DFT results

At the r2SCAN+rVV10 level, Tl3Pu3TiS8 in R-3m, #166 shows a Pu-site μ_spin magnitude (incl. SOC) of 4.47 μ_B and a Ti-site μ_spin magnitude (incl. SOC) of 0.18 μ_B. According to r2SCAN with HSE06 band edges, boron arsenide (110) covered by bismuth (remark: this method failed a lab check: a barrier's change between two contacts on one III–V crystal; this method failed a lab check: a barrier's change between two nitrides or other such compounds on Si or Ge) has a barrier height Φ_Bn of 1.43 eV and a barrier height Φ_Bp of 0.336 eV. According to HSE06+SOC, the interface of germanium with InGaAs (In content 25%) grown on GaAs(110) (remark: this method failed a lab check: barrier for electrons) has a conduction band offset E_c(second layer) − E_c(first layer) of -0.166 eV. According to DFT (r2SCAN), the (110) surface of Sc3Te2Se2 in C2/m, #12 (thickness t = 11.1 Å) has an E_vac − E_F of 4.15 eV.